First-principles data

## 1L-PtSe2/1L-BiOI
r²SCAN+rVV10 with HSE06 band edges results
CBM of PtSe2 relative to BiOI: 0.643 eV

## 1L-PbI2/1L-PtTe2
r²SCAN+rVV10 with HSE06 band edges results
CBM of PbI2 relative to PtTe2: -0.347 eV

## CdPSe3 on PtTeSe
r²SCAN+rVV10 with HSE06 band edges results
CBM of CdPSe3 relative to PtTeSe: 0.600 eV

## 1L-LaOBr/1L-PdS2
r²SCAN+rVV10 with HSE06 band edges results
CBM of LaOBr relative to PdS2: 1.60 eV

## WS2 on WSTe
r²SCAN+rVV10 with HSE06 band edges results
CBM of WS2 relative to WSTe: -0.782 eV

## 1L-PtTe2/1L-PtSeS
r²SCAN+rVV10 with HSE06 band edges results
remark: unreliable, as it has next to no gap
CBM of PtTe2 relative to PtSeS: 0.416 eV

## 1L-MgCl2/1L-GaS
r²SCAN+rVV10 with HSE06 band edges results
CBM of MgCl2 relative to GaS: 1.74 eV